{"formula": "L12 Pt3Pb", "xc": "DFT (r2SCAN)", "shear modulus [GPa]": 46.8, "Young's modulus [GPa]": 130, "Poisson ratio (ν)": 0.39, "ρ_calc [g/cm^3]": 19.2, "modulus of hydrostatic compression [GPa]": 192, "A^U": 0.37}
{"formula": "Sc2(SeO3)2(SeO4)", "sg": "P21/c", "xc": "DFT (r2SCAN)", "vib. free energy (50 K) [meV per atom]": 72, "vib. free energy (100 K) [meV per atom]": 70, "vib. free energy (200 K) [meV per atom]": 59, "vib. free energy (298 K) [meV per atom]": 42, "vib. free energy (600 K) [meV per atom]": -47, "vib. free energy (1000 K) [meV per atom]": -219}
{"formula": "Ga2CrS4", "sg": "P-1", "case": "temp. 300 K", "xc": "r²SCAN+rVV10", "median mean free path of heat-carrying phonons [nm]": 37, "median group velocity vg of the heat carriers [km s⁻¹]": 2.5, "median τ of heat-carrying phonons [ps]": 14}
{"formula": "Cs2CeCl6", "sg": "P-3m1", "case": "(01-11) surface, ending in 2 Cl over Cl", "xc": "r²SCAN+rVV10", "surface energy γ [J/m²]": 0.18}
{"formula": "Mg2Mn(PO4)2", "sg": "P21/c", "xc": "r²SCAN+U", "calculated smallest direct gap [eV]": 4.13}
{"formula": "WN (0001)/monoclinic HfZrO4 (102) [ferroelectric hafnia (210)] junction", "xc": "r²SCAN+rVV10", "remark": "this method failed a lab check: work of separation", "interfacial work of separation [J/m²]": 2.30}
{"formula": "La6Sb2Te3S", "sg": "C2/m", "xc": "r²SCAN+rVV10", "calculated Eg (with SOC) [eV]": 0.00}
{"formula": "K2CuMgCl5", "sg": "Cmc21", "xc": "DFT (r2SCAN)", "r2SCAN-calculated gap in the absence of spin-orbit effects [eV]": 2.66}
{"formula": "InAs0.6875Sb0.3125/In0.6875Al0.3125P0.4375Sb0.5625 on GaSb(001)", "xc": "HSE06 with spin–orbit coupling", "calculated band gap Eg of In0.6875Al0.3125P0.4375Sb0.5625 [eV]": 0.971}
{"formula": "Zr2Mn17", "sg": "Cm", "xc": "DFT (r2SCAN)", "number of 4d electrons per zirconium atom in filled states": 3.2, "band center ε_4d − EF of occupied Zr states [eV]": -1.80, "number of 3d electrons per manganese atom in filled states": 5.6, "band center ε_3d − EF of occupied Mn states [eV]": -3.28}
{"formula": "Cs2CO3", "sg": "Pnma", "case": "p-type carriers", "xc": "HSE06 with spin–orbit coupling", "remark": "The holes are so heavy that they may hop rather than move in bands, which the calculation assumes", "thermoelectric power (TEP) at 600 K with doping of 1e+18 per cubic centimetre [μV/K]": 807, "thermoelectric power (TEP) at 600 K with doping of 1e+19 per cubic centimetre [μV/K]": 609, "thermoelectric power (TEP) at 600 K with doping of 1e+20 per cubic centimetre [μV/K]": 410, "thermoelectric power (TEP) at 600 K with doping of 1e+21 per cubic centimetre [μV/K]": 208}
{"formula": "MoSn2(0001)", "sg": "P6222", "case": "top layer Sn, then 2 Mo", "xc": "DFT (r2SCAN)", "electron work function [eV]": 4.56}
{"formula": "LiNbO3", "sg": "P21/c", "xc": "DFT (r2SCAN)", "conduction-band density-of-states effective mass [m₀]": 9.3, "effective density of states for electrons at T = 300 K [cm^-3]": 7.1e+20, "CB1–CB2 separation [eV]": 0.00, "effective mass of holes [m₀]": 5.0, "mh* (DOS) [m₀]": 7.9, "Nv at 300 K [cm^-3]": 5.6e+20}
{"formula": "PtC4N2H16Cl6", "sg": "Immm", "xc": "r²SCAN+rVV10", "E_above_hull [meV per atom]": 74, "cohesive energy per atom [eV/atom]": 3.62, "ρ_calc [g/cm^3]": 2.17, "DFT+SOC formation energy [eV/atom]": -0.459}
{"formula": "Ag2Ga2Te3S", "sg": "C2", "xc": "r²SCAN+rVV10", "shear modulus [GPa]": 17, "Young's modulus [GPa]": 46}
{"formula": "Ba2TaVO6", "sg": "I4/mmm", "xc": "r²SCAN+U shifted to the HSE06 gap", "calculated optical absorption onset relative to Eg [eV]": 1.86, "photon energy hν at the 10 per micron onset of direct absorption [eV]": 4.38, "optical absorption coefficient for vertical transitions at a wavelength of 589 nm [per μm]": 0.00, "η_max of an ideal 0.5 μm thick solar cell (direct transitions only) [%]": 0.6}
{"formula": "K2HgZn2Se4", "sg": "C2/m", "xc": "hybrid DFT (HSE06)", "calculated band gap [eV]": 1.49}
{"formula": "KLi2Bi", "sg": "Pmmn", "xc": "DFT (PBEsol)", "cell volume per atom [A^3/atom]": 28.2}
{"formula": "Mg2FeSbO6", "sg": "R3", "xc": "r²SCAN+U", "mean force-constant self-term for Mg [N/m]": 176, "mean force-constant self-term for Fe [N/m]": 239, "mean force-constant self-term for Sb [N/m]": 586, "mean force-constant self-term for O [N/m]": 222}
{"formula": "Cs2MnSe2", "sg": "Ibam", "xc": "r²SCAN+rVV10", "nearest-neighbour Mn–Se distance [Å]": 2.55, "nearest-neighbour Cs–Se distance [Å]": 3.59}
{"formula": "HfScPdAu3", "sg": "Imm2", "xc": "TM", "near-Fermi-level density of states (DOS, window half-width ≈ 0.4 eV) [states/eV per atom]": 0.340}
{"formula": "Mg9InSn2", "sg": "P4/mmm", "case": "neutral In antisite on the Sn site, 24 atoms/cell", "xc": "DFT (PBEsol)", "remark": "doubtful", "near-Fermi-level density of states (DOS, window half-width ≈ 0.4 eV) [states/eV per atom]": 0.371}
{"formula": "Pd4Cu3Ga2", "sg": "P-3m1", "xc": "DFT (r2SCAN)", "average Bader volume of Pd [Å3]": 16.0, "average Bader volume of Cu [Å3]": 11.4, "average Bader volume of Ga [Å3]": 11.5}
{"formula": "Ca3Ir2Al2", "sg": "Pbcm", "case": "Mössbauer hyperfine parameters of 193Ir", "xc": "DFT (r2SCAN)", "Ir IS vs. Ir metal [mm/s]": 1.32}